## Hf2ZrNiPd3As4 (space group Pm, #6)
r2SCAN with spin–orbit coupling results
remark: The undoped crystal's own electrons and holes change the coefficient by 10 μV/K or more up to 10²⁰ per cm³ at 300 K, up to 10²¹ at 600 K and up to 10²¹ at 900 K, and the second set's often at heavier doping and lower temperature too. Those values, of which some even have their sign reversed, hang on the overlap, and on giving electrons and holes the same relaxation time. r2SCAN can close a real gap. HSE06 gives these bands no gap
thermoelectric power of the undoped crystal at 300 K: -5 uV/K
thermoelectric power of the undoped crystal at 600 K: -3 uV/K
thermoelectric power of the undoped crystal at 900 K: -4 uV/K